Calculated properties

r2SCAN meta-GGA predicts that Sr2Zn4Ge3Si in P-4m2 has a volume of 19.9 Å3/atom.
r2SCAN meta-GGA gives Pt6B in Fddd, no. 70 an ε″ (interband, 3 eV) of 10 and an ε″ (interband, 5 eV) of 7.2.
r²SCAN and r²SCAN+rVV10 gives Sr5Se7 in P-1, no. 2 a static dielectric constant ε0 of 11.8.
SevenNet-l3i5 (machine-learned potential) predicts that BaGeO3 in P212121, no. 19 has a volume of 17.8 Å3/atom.
the study of adsorption in HSE06+D4 (starting from r²SCAN's structures) predicts that the (116) surface of NdGaSb2 in I-42d, no. 122 (remark: on one of two sides that nearly tie) has a CO adsorption energy (HSE06+D4) of -0.70 eV.
r²SCAN+rVV10 gives CdTe in P6422 a density of 6.47 g/cm^3 and an E_coh of 2.36 eV/atom. As measured, CdTe (F-43m) has a density of 5.86 g/cm³ (300 K) and a cohesive energy of 96 kcal/mol (four-coordinate structure).
r²SCAN+rVV10 with HSE06 band edges predicts that F on Cl's site in Rb2PtCl6 in Fm-3m (in the growth that favours it most) has a formation energy with the Fermi level at midgap of 0.20 eV.
r2SCAN meta-GGA predicts that the (001) surface of α-MoSi2 in I4/mmm, no. 139 (outermost layer Si, subsurface Mo) has a surface energy of 2.46 J m⁻².
r²SCAN with spin–orbit coupling predicts that holes in NaMgSb in P4/nmm, no. 129 has a maximum power factor divided by relaxation time at 300 K with a Seebeck coefficient magnitude of at least 100 μV/K of 12 ×10¹⁰ W/(m K² s).
B1WC gives ordered Cd0.25Zn0.75Se0.75Te0.25 in P3m1, no. 156 a theoretical minimum direct energy gap of 0.671 eV.
r2SCAN meta-GGA predicts that Zn3Al4 in P6/mmm, no. 191 has a ρλ along the worst axis of 8.09 ×10⁻¹⁶ Ω m².
PET-OMat-S (machine-learned potential) gives AgZn5 in Cmmm, no. 65 (+2.4% biaxial strain in (001), no Poisson relaxation) an E_strained − E_unstrained of 7.885 meV/atom and an average in-plane stress (tensile positive) of 3.148 GPa.
r2SCAN meta-GGA gives TaV5Sn6 in Immm, no. 71 a volume of 20.3 Å3/atom.
TM gives LiAgZnBr4 in I-4, no. 82 a hole effective mass mh* harmonically averaged over directions of 0.987 m0.
r2SCAN meta-GGA predicts that MgHfGa6 in P4/mmm has a Hf-5d N(EF) per eV per Hf atom of 0.66, a Ga-4s N(EF) per eV per Ga atom of 0.10 and a Ga-4p N(EF) per eV per Ga atom of 0.22.
r2SCAN meta-GGA gives the 119Sn Mössbauer effect in La2Au4Zn3Sn in P-4m2, no. 115 an isomeric shift of Sn referred to CaSnO3 or SnO2 of 1.74 mm/s, a quadrupole splitting (QS) at the Sn site of 0.57 mm/s, a principal EFG component Vzz at the Sn site of -6.85 ×10²¹ V/m² and a (Vxx − Vyy)/Vzz at the Sn site of 0.00.
r2SCAN meta-GGA gives TiNbAl2 in P4/mmm, no. 123 an electronic density of states at the Fermi level N(EF) of 0.52 per eV per atom.
r²SCAN+rVV10 predicts that RbInTe2 in I4/mcm, no. 140 has a phonon thermal conductivity κph in the direction where it is highest, from the Boltzmann equation with r2SCAN at 300 K of 2.37 W m-1 K-1.
r2SCAN meta-GGA gives Li2Ni12Si7 in P-6 a compression modulus of 157 GPa.
r²SCAN+rVV10 predicts that Ba7PdBi2O2 in I4/mmm has a modulus of the oxygen nuclear quadrupole coupling e²Qq/h of 1.46 MHz and a highest zero-field quadrupole resonance frequency of the O nuclei of 0.438 MHz.
GFN1-xTB (tight binding) predicts that ordered GaAs0.75Sb0.25 in Pm, no. 6 has a volume of 25.3 Å3/atom.
r2SCAN meta-GGA gives Cu substituting for Au in Ca2PtAu in P4/mmm (1 in 8) a mean density of states in a window of roughly ±0.4 eV centred on EF of 0.420 states/eV per atom.
r2SCAN meta-GGA predicts that Co3NiCu2In2 in Fmmm has a volume of 13.5 Å3/atom.
r2SCAN meta-GGA gives NiPt2Zn3 in P-3m1, no. 164 a magnitude of the Ni spin magnetic moment with spin-orbit coupling of 0.29 μ_B.
r2SCAN meta-GGA gives Ca2GaN in Cmcm, no. 63 a reflectance trough wavelength of 520 nm and a reflectivity at the dip wavelength of 31 %.
r2SCAN meta-GGA predicts that Au6Zn12Ga in R-3 has a R at λ = 450 nm of 73 %, a R at λ = 550 nm of 73 %, a R at λ = 633 nm of 71 % and a R at λ = 650 nm of 70 %.
r2SCAN meta-GGA predicts that CuTaS3 in Pnma has a max. polar LO freq. of 433 cm⁻¹.
r2SCAN meta-GGA predicts that CaNi2SiP in I4mm, no. 107 has a Ni 3d electron count per atom (filled states) of 8.9, an occupied Ni 3d band centre relative to EF of -2.30 eV, a Si 3p electron count per atom (filled states) of 3.2, an occupied Si 3p band centre relative to EF of -3.71 eV, a P 3p electron count per atom (filled states) of 4.1 and an occupied P 3p band centre relative to EF of -4.46 eV.
r2SCAN meta-GGA predicts that V2GeN in P63/mmc, no. 194 has a compression modulus of 160 GPa.
HSE06 with spin–orbit coupling gives Ag2HgGeTe2Se2 in Fmm2, no. 42 an intrinsic carrier concentration at 300 K of 3.4e+16 per cm³, an intrinsic carrier concentration at 600 K of 8.6e+17 per cm³ and an intrinsic carrier concentration at 900 K of 4.4e+18 per cm³.
r²SCAN+rVV10 predicts that W(PO4)2 in P-3m1, no. 164 has a principal EFG component Vzz at the W site of 7.96 ×10²¹ V/m², a (Vxx − Vyy)/Vzz at the W site of 0.00, a principal EFG component Vzz at the P site of -7.15 ×10²¹ V/m² and a (Vxx − Vyy)/Vzz at the P site of 0.00.
DD-PBE0 gives FrTlInCl3 in Cmmm, no. 65 a theoretical band-gap energy of 4.13 eV.